Calculated properties

1. MgAs2Te2Se2 [No. 62]: vdW-DF-cx unit cell volume (Z = 4) 751.0 Å³
2. Sc3ZrO6 [No. 11]: r²SCAN+rVV10 conventional cell volume 219.8 Å³, number of formula units Z 2
3. BaNi8As4 [No. 87]: r2SCAN unit-cell volume (Z = 2) 384.8 Å³
4. W3MoS8 [No. 25]: GFN1-xTB (tight binding) conventional cell volume (12 atoms) 205.9 Å³
5. Cu2MgGeO4 [P2/m]: PBEsol volume of the conventional unit cell (Z = 1) 87.12 Å³
6. Al2NP [Pmc21]: PBE unit cell volume 120.1 Å³, number of atoms in the cell 8
7. Ca3Ni6RuB2 [Cm]: r2SCAN unit cell volume 326.9 Å³, number of atoms in the cell 24
8. SrCa2Sb2 [P-3m1]: r2SCAN unit cell volume 183.4 Å³, number of atoms in the cell 5
9. Ta2NbSn3Se6 [No. 189]: LDA unit-cell volume 267.6 Å³, number of formula units Z 1
10. ScInAlN3 [No. 8]: PBEsol unit cell volume (24 atoms) 316.8 Å³
11. Li2NbSbO6 [No. 146]: optB88-vdW unit-cell volume (hexagonal axes, 30 atoms) 341.6 Å³
12. SnSi3O8 [P3]: SevenNet-0+D3(BJ) (machine-learned potential) unit cell volume 209.7 Å³, number of atoms in the cell 12
13. CaYPd2As2 [No. 164]: r2SCAN cell volume V (6 atoms) 124.8 Å³
14. Bi3SbTe6 [No. 8]: PBE+D3(BJ) unit-cell volume 658.5 Å³, number of atoms in the cell 20, volume per atom 32.92 Å³
15. Al6AsN5 [No. 157]: LAK volume of the conventional unit cell (Z = 1) 144.2 Å³, volume per atom 12.02 Å³
16. Pb3Te2Br2 [No. 12]: r²SCAN+rVV10 cell volume (Z = 2) 505.1 Å³
17. KMgVO4 [I-4]: r2SCAN unit cell volume (14 atoms) 242.6 Å³, volume per atom 17.33 Å³
18. Co4InBi [No. 187]: PET-OMat-S (machine-learned potential) volume of the conventional unit cell 87.88 Å³, number of formula units Z 1
19. MnFe3B2 [No. 42]: r2SCAN conventional cell volume (Z = 4) 224.2 Å³
20. AlPS4 [I222]: vdW-DF-C09 unit cell volume (Z = 2) 278.7 Å³
21. RuNbO5 [P21/c]: r²SCAN+rVV10 volume of the conventional unit cell (56 atoms) 623.8 Å³
22. ZrRuPtSi2 [No. 119]: r2SCAN cell volume V (Z = 2) 155.6 Å³
23. Sr4SbAsO [No. 107]: r²SCAN+rVV10 unit cell volume 404.7 Å³, number of formula units Z 2
24. TiWGe [No. 189]: PBEsol cell volume V (9 atoms) 138.8 Å³, volume per atom 15.42 Å³